Computed values

Mn3AlB4 [Pmmm] | r2SCAN | net spin moment 0.00 μ_B/atom
Ni4VO4(PO4)F2 [P21/c] | r2SCAN+U (remark: the magnetic order is undecided) | net spin moment 0.12 μ_B/atom
SnTc(PO4)2 [C2/m] | r2SCAN | net spin moment 0.00 μ_B/atom
Li2MgUTe4 [P2/m] | r2SCAN+rVV10 | net spin moment 0.00 μ_B/atom
Cs2TlCuVTe4 [C2] | r2SCAN (remark: the magnetic order is undecided) | net spin moment 0.11 μ_B/atom
PtNi2Cu5 [I4/mmm], (100) facet, slab thickness = 5.4 Å | LDA | net spin moment 0.11 μ_B/atom
EuIr2Ga8 [Pbam] | r2SCAN | net spin moment 0.00 μ_B/atom
Co3PtNi3 [P63/m], (10-10) surface, 11.5 Å film | r2SCAN+rVV10 | net spin moment 1.25 μ_B/atom